DFT results

Fe₂CsSe₃ (Cmcm), T = 300 K by r²SCAN+rVV10 -> 3rd-order/2nd-order force ratio in percent for thermal displacements with classical statistics 21, four-phonon percentage of the total scattering rate of heat-carrying phonons 16, tunnelling contribution as a percentage of thermal conductivity 6
Cu₂Ag₂O₃ (I4₁/amd) by r2SCAN -> mean combined spin moment of each Cu atom and the polarization it induces 0.85 μB
magnesium metasilicate ilmenite, silicon-on-magnesium antisite (Si_Mg) by r²SCAN with HSE06 band edges -> unpaired electron count at charge +2 0.00, unpaired electron count at charge +1 1, unpaired electron count at charge 0 0.00, unpaired electron count at charge -1 1, unpaired electron count at charge -2 0.00
Ag2TeS (Cmc21), holes by r²SCAN + spin-orbit coupling (remark: The undoped crystal's own electrons and holes change the coefficient by 10 μV/K or more up to 10²⁰ per cm³ at 300 K, up to 10²⁰ at 600 K and up to 10²¹ at 900 K, and the second set's often at heavier doping and lower temperature too. Those values, of which some even have their sign reversed, hang on the overlap, and on giving electrons and holes the same relaxation time. r2SCAN can close a real gap. HSE06 gives these bands no gap) -> thermoelectric power at room temperature and a carrier density of 1e+18 cm⁻³ -17 uV/K, thermoelectric power at room temperature and a carrier density of 1e+19 cm⁻³ -16 uV/K, thermoelectric power at room temperature and a carrier density of 1e+20 cm⁻³ -16 uV/K, thermoelectric power at room temperature and a carrier density of 1e+21 cm⁻³ 15 uV/K
Ta₃U₂Ge₄ (Pnma) by r2SCAN -> DOS at the Fermi level 0.60 per eV per atom
HfZn2Ge (P4/mmm) by r2SCAN -> enthalpy of formation -0.31 eV atom⁻¹
Ca2Pd2Au3 (C2/m), (110) surface, 12.0 Å film by LDA -> electronic DOS in a window of about ±0.2 eV centered on the Fermi energy 0.325 states/eV per atom
K₂B₁₂F₁₂·4H₂O (P-1) by r²SCAN shifted to the HSE06 gap -> lowest photon energy with direct absorption coefficient α_dir ≥ 1 μm⁻¹ 7.86 eV, calculated E_onset − Eg 3.80 eV, lowest photon energy with direct absorption coefficient α_dir ≥ 10 μm⁻¹ 8.24 eV, direct absorption coefficient at 589 nm 0.00 per μm, ideal solar conversion efficiency of a 0.5 micron thick PV cell without phonon-assisted absorption 0.0 %